Calculated properties

| formula | symmetry | case | functional | remark | result |
|---|---|---|---|---|---|
| Ni-Pd compound NiPd₅ | P4/mmm | (001) surface plane, outermost layer Pd, subsurface Pd, Pd and Ni | DFT (r2SCAN) | - | work function 5.09 eV |
| Ni-Sn compound Ni₇Sn₃ | C2/m | - | DFT (r2SCAN) | - | reflectance (450 nm) 42 %; reflectance (550 nm) 55 %; reflectance (633 nm) 60 %; reflectance (650 nm) 61 % |
| hafnium titanium oxide (HfTi₃O₈) | P1̄ | - | DFT (r2SCAN) | - | vibrational free energy (50 K) 74 meV/atom; vibrational free energy (100 K) 73 meV/atom; vibrational free energy (200 K) 66 meV/atom; vibrational free energy (298 K) 53 meV/atom; vibrational free energy (600 K) -22 meV/atom; vibrational free energy (1000 K) -177 meV/atom |
| silver iridium fluoride (AgIrF₅) | C2/c | at 300 K | DFT (r2SCAN) | - | frequency below which heat is carried (50%) 42 cm-1; frequency below which heat is carried (90%) 393 cm-1 |
| barium gallium titanium selenide (Ba₂GaTiSe₅) | Cmc2₁ | - | r2SCAN+rVV10 | - | electron mass (along a) 0.21 m_e; electron mass (along c) 0.42 m_e; electron mass (along b) 0.94 m_e |
| BaCuIn2 | Cmcm | - | DFT (r2SCAN) | - | interband ε2 (3 eV) 15; interband ε2 (5 eV) 4.9 |
| silver indium aluminum selenide (AgIn₄AlSe₈) | P4̄2m | at 600 K | r2SCAN+rVV10 | - | median speed (heat carriers along the worst direction) 1.3 km/s; median lifetime (heat carriers along the worst direction) 27 ps |
| Ti-Cu compound Ti₃Cu | Pm3̄n | on the lattice of Ti3Pd | DFT (LDA) | - | density of states within about 0.2 eV of the Fermi level 1.292 states/eV per atom |
| β-sodium vanadium trioxide | - | - | DFT (r2SCAN) | - | electron mass (along b) 2.4 m_e; electron mass (along c) 17 m_e; electron mass (along a) 25 m_e |
| SmAsO₄ (samarium orthoarsenate) | I4₁/a | - | DFT (r2SCAN) | - | elastic constant (C16) -28.4 GPa |
| Y₃CS₂ | Immm | - | DFT (r2SCAN) | metallic, and in good metals electrons carry most of the heat | bulk over shear modulus 1.40; longitudinal sound speed 6.50 km/s; transverse sound speed 3.93 km/s; mean sound speed 4.34 km/s; Debye temperature 478 K; minimum lattice thermal conductivity 1.1 W/(m K) |
| potassium barium bismuth oxide (KBa₅Bi₆O₁₈) | P3 | - | DFT (r2SCAN) | - | formation energy -1.88 eV per atom |
| magnesium zinc selenide (MgZnSe₂) | Pmn2₁ | Se_Zn center | r2SCAN+rVV10 with HSE06 band edges | - | zero phonon line (hole capture at charge -1) 2.04 eV; relaxation energy (hole capture at charge -1) 0.90 eV; mean phonon energy (hole capture at charge -1) 17 meV; lower bound on the Huang Rhys factor (hole capture at charge -1) 52.3; classical barrier to nonradiative capture (hole capture at charge -1) 0.36 eV; emission peak if radiative (hole capture at charge -1) 1.14 eV |
| tin indium oxide (Sn₃InO) | Pm3̄m | +2% biaxial strain in the (001) plane, other dimensions held | DFT (PBEsol) | - | lowest optical phonon at the zone centre (negative if imaginary) -190.1 cm⁻¹ |
| V₅Se₂S₆ | C2/m | - | DFT (r2SCAN) | - | site moments (Se) -0.11 μB |
| magnesium palladium phosphide (MgPd₅P) | P4/mmm | - | DFT (r2SCAN) | - | compliances at 0 K (S11 + S12) 3.71 1/TPa; compliances at 0 K (S13) -1.71 1/TPa; compliances at 0 K (S33) 5.87 1/TPa |